tetragonal W5Nb3 (space group #115) by HSE06 -> conventional cell volume (8 atoms) 134.6 Å³, volume per atom 16.82 Å³
monoclinic K2Na2US4 (space group #12) by r2SCAN+rVV10 -> conventional cell volume 515.7 Å³, number of formula units Z 2
tetragonal Rh2FeGa (space group #123) by r2SCAN -> conventional cell volume (4 atoms) 53.40 Å³
orthorhombic Li5CuS3 (space group #44) by r2SCAN -> conventional cell volume 268.0 Å³, number of formula units Z 2, volume per atom 14.89 Å³
rhombohedral CuFe2Cr3S8 (space group #160) by r2SCAN -> conventional cell volume (hexagonal axes, Z = 3) 730.4 Å³
Co2Si (space group Fm-3m) by MS-B86bl -> conventional cell volume 142.4 Å³, number of formula units Z 4, volume per atom 11.87 Å³
monoclinic SnCO4 (space group #12) by PBE -> conventional cell volume 333.8 Å³, number of atoms in the cell 24
cubic Cs2InSbBr6 (space group #225) by r2SCAN -> conventional cell volume 1591 Å³, number of formula units Z 4